DFT results

We ran r²SCAN+rVV10 on Ni2TaTe3 (space group No. 11) and found that its formation energy is -0.4 eV/atom.